orthorhombic Te5Y2 (space group Cmcm) was studied in HSE06 hybrid DFT, where its calculated E_g (with SOC) equals 0.00 eV.

CaGe/InAlP2(110) was studied in r2SCAN with HSE06 band edges (remark: this method failed its lab check), where its electron injection barrier equals 0.69 eV and its hole injection barrier equals 1.54 eV.